Simulation summary

tetragonal BaMg₆Ga₂ (P4/mmm, tetragonal) by r²SCAN => volume of the conventional unit cell 219.4 Å³, number of atoms in the cell 9
trigonal W₂CoPt₂Si₄ (P3m1, trigonal) by LDA => volume of the conventional unit cell 137.8 Å³, number of atoms in the cell 9
monoclinic HgPuO₂(TeO₃)₂ (C2/m, monoclinic) by r2SCAN+rVV10 => volume of the conventional unit cell 375.4 Å³, number of atoms in the cell 24, volume per atom 15.64 Å³
orthorhombic TiTaSi₄ (Amm2, orthorhombic) by PBEsol => volume of the conventional unit cell 171.1 Å³, number of formula units Z 2
NbP (I41md) by PBE => volume of the conventional unit cell (8 atoms) 127.9 Å³, volume per atom 15.98 Å³
rhombohedral Al₄PAs₃ (R3m, rhombohedral) by PET-MAD-S 1.6 (machine-learned potential) => volume of the conventional unit cell (hexagonal axes) 535.2 Å³, number of formula units Z 3
AlGaTe5 (P1) by HSE06+D3 => volume of the conventional unit cell 230.6 Å³, number of formula units Z 1
orthorhombic LuPd₂Si (Pnma, orthorhombic) by r²SCAN => volume of the conventional unit cell (Z = 4) 270.1 Å³